DFT results

With r2SCAN with spin–orbit coupling, we obtain for tetragonal WO3 in P4/ncc, no. 130 (remark: The undoped crystal's own electrons and holes change the coefficient by 10 μV/K or more up to 10¹⁸ per cm³ at 900 K, and the second set's often at heavier doping and lower temperature too. Those values hang on the gap, and on giving electrons and holes the same relaxation time. r2SCAN usually makes a gap too narrow. HSE06 gives these bands a gap of 2.33 eV) an intrinsic Seebeck coefficient at 900 K with DOS scattering of -845 μV K⁻¹.
Calculations on Sr2Sn3O8 in C2/m (at 300 K) with r²SCAN yield a percentage ratio of third-order to harmonic forces under classical thermal sampling of 15, a four-phonon scattering as a percentage of all scattering of heat-carrying phonons of 3 and a percentage contribution of tunneling to thermal conductivity of 3.